Computed values

At the r2SCAN+rVV10 with HSE06 band edges level, MoTe2 on PtSeS (remark: this method failed a lab check: barrier for holes) shows a valence-band edge of PtSeS above that of MoTe2 of -1.442 eV.
According to r2SCAN+rVV10 with HSE06 band edges, WSeS on Mo0.75W0.25S2 (remark: this method failed a lab check: barrier for holes) has a valence-band edge of Mo0.75W0.25S2 above that of WSeS of -0.237 eV.
At the r2SCAN+rVV10 with HSE06 band edges level, a vertical Cu2WS4/PbFI heterostructure of monolayers (remark: this method failed a lab check: barrier for holes) shows a valence-band edge of PbFI above that of Cu2WS4 of -0.577 eV.
According to r2SCAN+rVV10 with HSE06 band edges, a vertical PbO/MgAl2Se4 heterostructure of monolayers (remark: this method failed a lab check: barrier for holes) has a valence-band edge of MgAl2Se4 above that of PbO of -0.0342 eV.
At the r2SCAN+rVV10 with HSE06 band edges level, a vertical Mo0.75W0.25Te2/WSe2 heterostructure of monolayers (remark: this method failed a lab check: barrier for holes) shows a valence-band edge of WSe2 above that of Mo0.75W0.25Te2 of -0.201 eV.
According to r2SCAN+rVV10 with HSE06 band edges, a vertical WTeS/MoSe2 heterostructure of monolayers (remark: this method failed a lab check: barrier for holes) has a valence-band edge of MoSe2 above that of WTeS of 0.390 eV.
According to r2SCAN+rVV10 with HSE06 band edges, MoS2 on HfSe2 (remark: this method failed a lab check: barrier for holes) has a valence-band edge of HfSe2 above that of MoS2 of 0.364 eV.
At the r2SCAN+rVV10 with HSE06 band edges level, a vertical MoSe2/GaGeTe heterostructure of monolayers (remark: this method failed a lab check: barrier for holes) shows a valence-band edge of GaGeTe above that of MoSe2 of 0.253 eV.
At the r2SCAN+rVV10 with HSE06 band edges level, a vertical CF/Cu2WS4 heterostructure of monolayers (remark: this method failed a lab check: barrier for holes) shows a valence-band edge of Cu2WS4 above that of CF of 2.65 eV.
At the r2SCAN+rVV10 with HSE06 band edges level, a vertical PtS2/GeH heterostructure of monolayers (remark: this method failed a lab check: barrier for holes) shows a valence-band edge of GeH above that of PtS2 of 1.79 eV.
At the r2SCAN+rVV10 with HSE06 band edges level, a vertical Mo0.5W0.5Se2/PbI2 heterostructure of monolayers (remark: this method failed a lab check: barrier for holes) shows a valence-band edge of PbI2 above that of Mo0.5W0.5Se2 of -1.36 eV.
According to r2SCAN+rVV10 with HSE06 band edges, a vertical MoTeS/SnSe2 heterostructure of monolayers (remark: this method failed a lab check: barrier for holes) has a valence-band edge of SnSe2 above that of MoTeS of -0.275 eV.
According to r2SCAN+rVV10 with HSE06 band edges, a vertical HfSe2/WTe2 heterostructure of monolayers (remark: unreliable, as it has next to no gap; this method failed a lab check: barrier for holes) has a valence-band edge of WTe2 above that of HfSe2 of 1.06 eV.
According to r2SCAN+rVV10 with HSE06 band edges, a vertical HfSSe/PdSe2 heterostructure of monolayers (remark: this method failed a lab check: barrier for holes) has a valence-band edge of PdSe2 above that of HfSSe of 0.198 eV.
At the r2SCAN+rVV10 with HSE06 band edges level, MoTeS on ZrSe2 (remark: this method failed a lab check: barrier for holes) shows a valence-band edge of ZrSe2 above that of MoTeS of 0.241 eV.
At the r2SCAN+rVV10 with HSE06 band edges level, a vertical Mo0.5W0.5Se2/WSeTe heterostructure of monolayers (remark: this method failed a lab check: barrier for holes) shows a valence-band edge of WSeTe above that of Mo0.5W0.5Se2 of 0.718 eV.
At the r2SCAN+rVV10 with HSE06 band edges level, a vertical GaGeTe/SnSe2 heterostructure of monolayers (remark: unreliable, as it has next to no gap; this method failed a lab check: barrier for holes) shows a valence-band edge of SnSe2 above that of GaGeTe of -1.048 eV.
According to r2SCAN+rVV10 with HSE06 band edges, a vertical PtS2/ZrS2 heterostructure of monolayers (remark: this method failed a lab check: barrier for holes) has a valence-band edge of ZrS2 above that of PtS2 of -0.071 eV.
At the r2SCAN+rVV10 with HSE06 band edges level, a vertical Cu2WS4/HfSe3 heterostructure of monolayers (remark: this method failed a lab check: barrier for holes) shows a valence-band edge of HfSe3 above that of Cu2WS4 of 0.671 eV.
According to r2SCAN+rVV10 with HSE06 band edges, arsenene on WSTe (remark: this method failed a lab check: barrier for holes) has a valence-band edge of WSTe above that of arsenene of 0.996 eV.
At the r2SCAN+rVV10 with HSE06 band edges level, a vertical BN/GeI2 heterostructure of monolayers (remark: this method failed a lab check: barrier for holes) shows a valence-band edge of GeI2 above that of BN of 0.448 eV.
At the r2SCAN+rVV10 with HSE06 band edges level, MoTeS on WS2 (remark: this method failed a lab check: barrier for holes) shows a valence-band edge of WS2 above that of MoTeS of 0.370 eV.
According to r2SCAN+rVV10 with HSE06 band edges, a vertical WTe2/MoTeS heterostructure of monolayers (remark: unreliable, as it has next to no gap; this method failed a lab check: barrier for holes) has a valence-band edge of MoTeS above that of WTe2 of -1.356 eV.
According to r2SCAN+rVV10 with HSE06 band edges, BiITe on SnS2 (remark: this method failed a lab check: barrier for holes) has a valence-band edge of SnS2 above that of BiITe of -1.52 eV.
According to r2SCAN+rVV10 with HSE06 band edges, a vertical Bi2Te3/TiNBr heterostructure of monolayers (remark: unreliable, as it has next to no gap; this method failed a lab check: barrier for holes) has a valence-band edge of TiNBr above that of Bi2Te3 of -1.20 eV.
According to r2SCAN+rVV10 with HSE06 band edges, a vertical PtTeSe/PdS2 heterostructure of monolayers (remark: this method failed a lab check: barrier for holes) has a valence-band edge of PdS2 above that of PtTeSe of -0.637 eV.
At the r2SCAN+rVV10 with HSE06 band edges level, a vertical WTeSe/HfS2 heterostructure of monolayers (remark: this method failed a lab check: barrier for holes) shows a valence-band edge of HfS2 above that of WTeSe of -1.42 eV.
At the r2SCAN+rVV10 with HSE06 band edges level, GaS on PtSe2 (remark: this method failed a lab check: barrier for holes) shows a valence-band edge of PtSe2 above that of GaS of 0.990 eV.
According to r2SCAN+rVV10 with HSE06 band edges, a vertical AlOCl/GeS heterostructure of monolayers (remark: this method failed a lab check: barrier for holes) has a valence-band edge of GeS above that of AlOCl of 3.41 eV.